Computed values

According to GFN1-xTB (tight binding), ordered Ga₀.₇₅Al₀.₂₅P₀.₅As₀.₅ (space group Amm2) has a cell volume V (16 atoms) of 363.2 Å³.
According to PBEsol, SrPt3Ga4 (space group P4/mmm) has a volume of the unit cell (Z = 1) of 150.3 Å³.
At the PBEsol level, Cs₂PbSnI₆ (space group P4/m) shows a conventional cell volume of 463.0 Å³, a number of atoms in the cell of 10 and a volume per atom of 46.30 Å³.
According to revPBE, WO2 (space group Fddd) has a volume of the conventional unit cell of 268.8 Å³, a number of atoms in the cell of 24 and a volume per atom of 11.20 Å³.
According to HSE06, SnNi₂Se₃ (space group P3̄m1) has a cell volume (Z = 2) of 229.9 Å³ and a volume per atom of 19.16 Å³.
At the r2SCAN level, Ti₅Nb₇Cu₂ (space group P4mm) shows a cell volume V of 233.8 Å³ and a number of formula units Z of 1.
At the LAK level, face-centered cubic Pt shows a unit cell volume (4 atoms) of 64.22 Å³ and a volume per atom of 16.06 Å³.
According to r2SCAN, In₂NP (space group P3m1) has a volume of the unit cell of 244.0 Å³ and a number of formula units Z of 3.